Computed values

PmCmV2O8 (space group I-4m2)
functional: r2SCAN meta-GGA
site moments without 4f moments (Cm): 6.45 μB